{"formula": "Pt7In3", "sg": "No. 12", "xc": "DFT-r2SCAN", "shortest In–neighbor distance in the first coordination shell [Å]": 2.760, "longest In bond length in the first coordination shell [Å]": 3.122}